Q: What does DFT (r2SCAN) give for Ni<sub>3</sub>SeS<sub>2</sub> (space group Imm2)?
A: The volume of the conventional unit cell is 200.2 Å³ and the number of atoms in the cell is 12.

Q: What does r²SCAN+D3(BJ) give for Sc3Pd2Zn3 (space group P-62m)?
A: The volume of the conventional unit cell (8 atoms) is 140.8 Å³ and the volume per atom is 17.60 Å³.

Task: estimate the DFT (r2SCAN) result for hexagonal MnNiGa (space group P63/mmc).
Answer: volume of the conventional unit cell (Z = 2) 77.82 Å³

Task: estimate the r²SCAN+rVV10 result for CaLiBN<sub>2</sub> (space group I-4m2).
Answer: volume of the conventional unit cell 161.1 Å³, number of atoms in the cell 10 and volume per atom 16.11 Å³

Q: What does hybrid DFT (HSE06) give for GaInN<sub>2</sub> (space group R3m)?
A: The volume of the conventional unit cell (hexagonal axes) is 321.4 Å³ and the number of formula units Z is 6.

Task: estimate the DFT (PBEsol) result for PbSr<sub>4</sub>S<sub>5</sub> (space group I4/mmm).
Answer: volume of the conventional unit cell (Z = 2) 528.6 Å³

Q: What does r²SCAN+rVV10 give for Ru<sub>3</sub>As<sub>2</sub> (space group C2/m)?
A: The volume of the conventional unit cell (20 atoms) is 291.2 Å³ and the volume per atom is 14.56 Å³.

Q: What does PET-OMAD-S (machine-learned potential) give for NbTa<sub>4</sub>VC<sub>6</sub> (space group P-3m1)?
A: The volume of the conventional unit cell is 127.2 Å³, the number of atoms in the cell is 12 and the volume per atom is 10.60 Å³.

Q: What does hybrid DFT (HSE06) give for Ir<sub>2</sub>Si (space group Fm-3m)?
A: The volume of the conventional unit cell is 174.8 Å³, the number of formula units Z is 4 and the volume per atom is 14.57 Å³.

Task: estimate the r²SCAN+rVV10 result for BiSeI (space group Pnma).
Answer: volume of the conventional unit cell 397.7 Å³ and number of atoms in the cell 12

Task: estimate the SevenNet-l3i5 (machine-learned potential) result for NbYMg<sub>4</sub>O<sub>8</sub> (space group I-4).
Answer: volume of the conventional unit cell 411.3 Å³, number of atoms in the cell 28 and volume per atom 14.69 Å³

Task: estimate the DFT (PBE) result for Co<sub>2</sub>CdO<sub>3</sub> (space group I-4m2) (remark: not the ground state).
Answer: volume of the conventional unit cell 159.2 Å³, number of atoms in the cell 12 and volume per atom 13.27 Å³